Simulation summary

HSE06 gives MgGeS₃ (C2/m, monoclinic) a calculated monolayer bandgap E_g of 2.89 eV.